Computed values

With r²SCAN, we obtain for tetragonal Zn₂Rh₄NiTi [P4/mmm, no. 123] a plasma frequency ω_p of 2.99 eV, a v_F,rms of 4.58 ×10⁵ m/s, an electrical resistivity times electron MFP of 28.0 ×10⁻¹⁶ Ω m², a lowest Drude plasma frequency of 2.55 eV, an ω_p,max of 3.18 eV and a resistivity–mean free path product along the best axis of 24.7 ×10⁻¹⁶ Ω m².
With r²SCAN, we obtain for Sr2Pd12Sb7 [P-3] a plasma frequency ω_p of 3.17 eV, a v_F,rms of 3.98 ×10⁵ m/s, an electrical resistivity times electron MFP of 20.6 ×10⁻¹⁶ Ω m², a lowest Drude plasma frequency of 2.65 eV, an ω_p,max of 4.03 eV and a resistivity–mean free path product along the best axis of 13.5 ×10⁻¹⁶ Ω m².
With r²SCAN, we obtain for Ba2InSn8 [P-1] a plasma frequency ω_p of 2.48 eV, a v_F,rms of 4.63 ×10⁵ m/s, an electrical resistivity times electron MFP of 41.2 ×10⁻¹⁶ Ω m², a lowest Drude plasma frequency of 2.09 eV, an ω_p,max of 2.94 eV and a resistivity–mean free path product along the best axis of 31.7 ×10⁻¹⁶ Ω m².
With r²SCAN, we obtain for Ti6PdC4 [Cmcm] a plasma frequency ω_p of 2.87 eV, a v_F,rms of 3.28 ×10⁵ m/s, an electrical resistivity times electron MFP of 21.1 ×10⁻¹⁶ Ω m², a lowest Drude plasma frequency of 1.65 eV, an ω_p,max of 3.95 eV and a resistivity–mean free path product along the best axis of 11.5 ×10⁻¹⁶ Ω m².